We ran HSE06 hybrid DFT on PtNiSi (space group P4/nmm) (remark: without LO-TO splitting) and found that its top zone-centre optical mode is 463 cm^-1. When tetragonal Ca2MnRh4Ge3 (space group P-4m2) is calculated with r2SCAN meta-GGA, the C11 is 176 GPa, the C12 is 87.7 GPa, the C13 is 105 GPa, the C33 is 172 GPa, the C44 is 41.9 GPa and the C66 is 57.6 GPa. We ran r2SCAN+DMFT at 600 K with a fixed double counting on cubic TiCrRuSi (space group F-43m) (double counting: fixed, bands: r2scan, kelvin: 600) and found that its magnetic-ion share of the DMFT DOS at the gap edge where that share is smaller (0 if gapless or if a wide band sets the gap) is 0.00 %. We ran r2SCAN+rVV10 on monoclinic Ba2SnSbAs (space group P21/m) and found that its V_zz at the Sn nucleus is -12.2 ×10²¹ V/m², its EFG asymmetry parameter η at the Sn site is 0.14, its V_zz at the Sb nucleus is -30.6 ×10²¹ V/m², its EFG asymmetry parameter η at the Sb site is 0.55, its magnitude of e²qQ/h at the Sb site is 401 MHz and its highest Sb NQR frequency is 114 MHz. When hexagonal KCdSeF (space group P63mc) is calculated with r2SCAN+rVV10, the energy offset between the first and second valence bands is 0.00 eV. When a B-site vacancy in orthorhombic CaGaO(BO3) (space group Ccc2) is calculated with r2SCAN with HSE06 band edges, the (2+/+) CTL above the VBM is 1.22 eV, the (2+/+) CTL below the CBM is 4.64 eV, the (+/0) CTL above the VBM is 2.52 eV, the donor ionization energy (+/0) is 3.33 eV, the acceptor ionization energy (0/-) is 3.06 eV and the (0/-) CTL below the CBM is 2.80 eV. When Ag5AsS5 (space group C2/m) is calculated with r2SCAN meta-GGA, the modulus of rigidity is 20.5 GPa, the Young's modulus is 55.1 GPa, the Poisson's ratio (μ) is 0.34, the mass per unit volume is 6.07 g/cc, the hydrostatic bulk modulus is 55.1 GPa and the universal anisotropy factor A_U is 1.6. We ran WC on a (001) film of MnSi2 (about 15 Å thick) and found that its net magnetization is 0.3 μB/atom.